Calculated properties

FrCs$_{3}$Cl$_{4}$ [Cmmm] by DFT-PBEsol → wavenumber of the lowest-lying optical phonon at the Brillouin zone centre (negative if imaginary) 27.24 cm-1, mean high-frequency relative permittivity 2.531, static refractive index n(0) averaged over directions 1.591
Ta$_{4}$SiC$_{2}$As [P$\bar{6}$m2] by DFT-PBEsol → wavenumber of the lowest-lying optical phonon at the Brillouin zone centre (negative if imaginary) 89.06 cm-1, phonon-limited basal-plane resistivity at 300 K 19.99 μΩ cm, phonon-limited electrical resistivity ρ$_{c}$ at 300 K 17.73 μΩ cm, λ$_{ep}$ 0.328, average distance an electron travels between collisions at 300 K 9.922 nm
BaMg$_{2}$In$_{2}$ [I4/mmm] by DFT (LDA) → wavenumber of the lowest-lying optical phonon at the Brillouin zone centre (negative if imaginary) 70.91 cm-1
Cs$_{3}$RbNa$_{2}$P$_{2}$ [P3m1] by DFT-PBEsol → wavenumber of the lowest-lying optical phonon at the Brillouin zone centre (negative if imaginary) 30.10 cm-1
Cd$_{2}$Zn$_{2}$S$_{3}$Se [Amm2] by Stillinger-Weber (force field) → wavenumber of the lowest-lying optical phonon at the Brillouin zone centre (negative if imaginary) 80.96 cm-1
MgFe$_{2}$SiP [I4mm], lattice parameters set to CdFe$_{2}$SiP values by SevenNet-l3i5 (machine-learned potential) → wavenumber of the lowest-lying optical phonon at the Brillouin zone centre (negative if imaginary) 150.7 cm-1
CN [Pnnm], uniaxial strain ∥ [010]: +1%, transverse dimensions constant by DFT-PBEsol → wavenumber of the lowest-lying optical phonon at the Brillouin zone centre (negative if imaginary) 290.9 cm-1
Zr4N4At3Br [Fmm2] by r²SCAN+D3(BJ) → wavenumber of the lowest-lying optical phonon at the Brillouin zone centre (negative if imaginary) 31.65 cm-1
ruthenium monosilicide (RuSi) [Immm] by MACE-MPA-0 (machine-learned potential) → wavenumber of the lowest-lying optical phonon at the Brillouin zone centre (negative if imaginary) 127.5 cm-1
Ni2In3 [P-3m1] by DFT-PBEsol → wavenumber of the lowest-lying optical phonon at the Brillouin zone centre (negative if imaginary) 111.0 cm-1
In$_{5}$P$_{3}$As$_{2}$ [C2] by DFT-r2SCAN → wavenumber of the lowest-lying optical phonon at the Brillouin zone centre (negative if imaginary) 67.67 cm-1
magnesium metavanadate (MgV$_{2}$O$_{6}$) [C2/m], -1.6% equibiaxial strain in (010) by DFT-HSE06 → wavenumber of the lowest-lying optical phonon at the Brillouin zone centre (negative if imaginary) 94.59 cm-1